Simulation summary

r2SCAN run on Sc4Co3Pt (space group R-3m, rhombohedral) finished: distance to the convex hull = 0.0 meV atom⁻¹, cohesive energy = 5.09 eV atom⁻¹, DOS at EF = 0.35 per eV per atom, γ_band = 6.56 mJ/(mol K²), density ρ = 7.09 g/cm3, SOC-corrected formation energy = -0.588 eV atom⁻¹